DFT results

* Ti2FeSi2 in C2/m, (010) surface, slab: large: DFT-r2SCAN adsorption energy of Cl by r2SCAN -3.04 eV, adsorption energy of OH by r2SCAN -2.73 eV, adsorption energy of Cl less that of OH by r2SCAN -0.303 eV